In2NbO3 (P21) was studied in r2SCAN meta-GGA, where its volume of the conventional unit cell equals 2367 Å³ and its number of atoms in the cell equals 144. Within r2SCAN meta-GGA, barite-type CaSO4 is found to have a volume of the conventional unit cell (Z = 4) of 282.5 Å³. Mg4MnO5 (#87) was studied in r2SCAN+U, where its volume of the conventional unit cell equals 193.6 Å³ and its number of formula units Z equals 2. InGaSe2 (P63mc) was studied in r2SCAN+rVV10, where its volume of the conventional unit cell (8 atoms) equals 215.8 Å³ and its volume per atom equals 26.97 Å³. Within DFT (PBEsol), CoAg (#156) is found to have a volume of the conventional unit cell (Z = 2) of 54.78 Å³. Within r2SCAN meta-GGA, Cu3Au-type HfIr3 is found to have a volume of the conventional unit cell (4 atoms) of 61.26 Å³. TcAl2 (I4/mmm) was studied in r2SCAN meta-GGA, where its volume of the conventional unit cell equals 85.86 Å³ and its number of formula units Z equals 2. Within r2SCAN meta-GGA, RhSn4 (#11) is found to have a volume of the conventional unit cell (Z = 4) of 487.6 Å³. ZrTi3Si2Ge2 (Pm) was studied in r2SCAN meta-GGA, where its volume of the conventional unit cell equals 129.0 Å³ and its number of formula units Z equals 1. Mg2Cd2ZnS5 (Imm2) was studied in HSE06 hybrid DFT, where its volume of the conventional unit cell equals 463.7 Å³ and its number of formula units Z equals 2. Within HSE06 hybrid DFT, ZnGa2SiP4 (I-42m) is found to have a volume of the conventional unit cell (Z = 2) of 315.8 Å³. V2RuN (#194) was studied in r2SCAN meta-GGA, where its volume of the conventional unit cell equals 88.96 Å³ and its number of formula units Z equals 2. Within RPBE, Cu2InAlO4 (#164) is found to have a volume of the conventional unit cell (8 atoms) of 101.1 Å³ and a volume per atom of 12.63 Å³. Within r2SCAN meta-GGA, La4PTe3 (#65) is found to have a volume of the conventional unit cell of 523.1 Å³ and a number of atoms in the cell of 16. Within DFT (PBEsol), Ga4SbBi3 (R3m) is found to have a volume of the conventional unit cell (hexagonal axes, Z = 3) of 741.4 Å³. BeMnS2 (R3m) was studied in r2SCAN meta-GGA, where its volume of the conventional unit cell (hexagonal axes) equals 210.2 Å³, its number of atoms in the cell equals 12 and its volume per atom equals 17.52 Å³. Mg2Hf4CN (#164) was studied in DFT (PBEsol), where its volume of the conventional unit cell (Z = 1) equals 139.3 Å³. Within r2SCAN meta-GGA, Ga5N2As3 (#44) is found to have a volume of the conventional unit cell of 349.2 Å³, a number of formula units Z of 2 and a volume per atom of 17.46 Å³. Ti2Ag (I4/mmm) was studied in vdW-DF-cx, where its volume of the conventional unit cell (Z = 2) equals 100.1 Å³. Within PET-OMat-S (machine-learned potential), NbP (#187) is found to have a volume of the conventional unit cell of 32.43 Å³, a number of atoms in the cell of 2 and a volume per atom of 16.22 Å³. CrNiSTe (P3m1) was studied in SevenNet-l3i5 (machine-learned potential) (remark: doubtful: it relaxed to a cell whose proportions differ from the given one's by over 8%), where its volume of the conventional unit cell equals 70.38 Å³ and its number of atoms in the cell equals 4. CuCoO2 (#131) was studied in r2SCAN+U, where its volume of the conventional unit cell equals 90.56 Å³ and its number of atoms in the cell equals 8. Within r2SCAN meta-GGA, YFeScCrN4 (#12) is found to have a volume of the conventional unit cell of 346.2 Å³ and a number of atoms in the cell of 32. L10 NiPd (P4/mmm) was studied in DFT (PBE), where its volume of the conventional unit cell equals 26.47 Å³, its number of atoms in the cell equals 2 and its volume per atom equals 13.24 Å³. Within r2SCAN+rVV10, Cs12HfSiTe2F16 (#164) is found to have a volume of the conventional unit cell of 812.5 Å³, a number of atoms in the cell of 32 and a volume per atom of 25.39 Å³. Within DFT-LDA, CsPbBrCl2 (#31) is found to have a volume of the conventional unit cell (Z = 4) of 631.9 Å³. Pt8GeSi7 (#8) was studied in DFT (PBEsol), where its volume of the conventional unit cell equals 486.2 Å³, its number of atoms in the cell equals 32 and its volume per atom equals 15.19 Å³. Within AM05, CsCl-type ScPt is found to have a volume of the conventional unit cell (2 atoms) of 34.56 Å³ and a volume per atom of 17.28 Å³. Within r2SCAN meta-GGA, BeCdZnSe3 (#156) is found to have a volume of the conventional unit cell of 136.6 Å³, a number of atoms in the cell of 6 and a volume per atom of 22.77 Å³. CaPt2Sn (#63) was studied in r2SCAN meta-GGA, where its volume of the conventional unit cell equals 325.6 Å³, its number of formula units Z equals 4 and its volume per atom equals 20.35 Å³. RhZrTe (#216) was studied in DFT (PBE), where its volume of the conventional unit cell equals 259.7 Å³ and its number of atoms in the cell equals 12. In4AlP3Sb2 (Imm2) was studied in r2SCAN meta-GGA, where its volume of the conventional unit cell (20 atoms) equals 561.8 Å³ and its volume per atom equals 28.09 Å³.